## NiAs-type CoSb (P6₃/mmc)
DFT-r2SCAN results
volume scaling exponent of the magnetic moment: 7.27
B: 112 GPa

## RuSbO₄ (I4₁md), antimony-121 Mössbauer spectra
DFT-r2SCAN results
chemical isomer shift of antimony with respect to InSb: 5.92 mm/s
quadrupolar coupling constant at the Sb nucleus: 2.72 mm/s
Vzz(Sb): -6.21 ×10²¹ V/m²
asymmetry parameter η of the Sb EFG tensor: 0.02

## Sc5SeS4 (R-3m)
DFT-r2SCAN results
Fermi-level density of states: 0.59 per eV per atom

## Ag₃NSeO₃ (R3c)
r²SCAN+SOC results
remark: The undoped crystal's own electrons and holes change the coefficient by 10 μV/K or more up to 10¹⁹ per cm³ at 900 K, and the second set's often at heavier doping and lower temperature too. Those values, of which some even have their sign reversed, hang on the gap, and on giving electrons and holes the same relaxation time. r2SCAN usually makes a gap too narrow. HSE06 gives these bands a gap of 1.84 eV
Seebeck coefficient along a at zero doping and T = 600 K: -623 μV K⁻¹
Seebeck coefficient along a at zero doping and T = 900 K: -446 μV K⁻¹
intrinsic Seebeck coefficient along the c axis at 600 K: -455 μV K⁻¹
intrinsic Seebeck coefficient along the c axis at 900 K: -347 μV K⁻¹

## Y2MgRhO6 (P21/c)
DFT-r2SCAN results
site-averaged Rh spin moment (incl. induced contributions): 1 μ_B

## HfCo6Ge6 (P6/mmm)
DFT-r2SCAN results
average QTAIM charge of Hf: 1.65 e
average QTAIM charge of Co: -0.18 e
average QTAIM charge of Ge: -0.09 e

## InNi₄Y₂Ge₃ (P4̄m2)
DFT-r2SCAN results
average QTAIM charge of Y: 1.75 e
average QTAIM charge of Ni: -0.55 e
average QTAIM charge of In: 0.13 e
average QTAIM charge of Ge: -0.48 e

## AmCoFrSe₃ (Cmcm)
r²SCAN+rVV10 results
occupied Se 4p band centre relative to EF: -2.54 eV